DFT results

[r2SCAN+rVV10] monoclinic FeNbS3 in P2_1/m: magnetic moment per formula unit = 0.00 μB
[r2SCAN meta-GGA] orthorhombic SrGa2Br5F in P2_12_12_1: total magnetic moment = 0.00 μB/formula unit
[HSE06 hybrid DFT] tetragonal MgTiNi2Sb2 in I-42d: net magnetic moment per formula unit = 0.00 μB
[r2SCAN meta-GGA] trigonal HfMn3Zn8 in P3m1 (remark: another spin order may be lower): magnetic moment per formula unit = 9.98 μB
[r2SCAN meta-GGA] tetragonal Fe3Si4B in I4/mcm (remark: the magnetic order is undecided): magnetic moment = 0.90 μB per formula unit
[r2SCAN meta-GGA] Ba2GeSiP4 in P21/m: net magnetic moment = 0.00 μB per formula unit
[HSE06 hybrid DFT] MgIn2S4 in R-3m: net moment per formula unit = 0.00 μB
[r2SCAN meta-GGA] AgSb2Se3I in P21/m: magnetic moment = 0.00 μB/formula unit
[r2SCAN+rVV10] rhombohedral ReCl6 in R-3: net moment = 1.00 μB/formula unit
[r2SCAN meta-GGA] Lu6Y5AgO18 in P-1: total spin moment = 0.00 μB/formula unit
[SCAN] triclinic Hf7SiO16 in P1: net moment per formula unit = 0.00 μB
[WC] trigonal CoAg3Au3In5 in P3m1 (remark: another spin order may be lower): total spin moment = 1.70 μB per formula unit
[r2SCAN meta-GGA] hexagonal CePd2Zn3 in P6/mmm: total magnetic moment = 1.40 μB/formula unit
[r2SCANh] tetragonal NaBa8Zn7As8F8 in I-4m2: net moment = 0.00 μB/formula unit
[r2SCAN meta-GGA] Cs2RuBr2Cl4 in I4/mmm (remark: other calculations of this phase find no net moment): total spin moment per formula unit = 2.00 μB
[GGA-PBEsol] Heusler Ni2MnSn: net moment = 4.16 μB per formula unit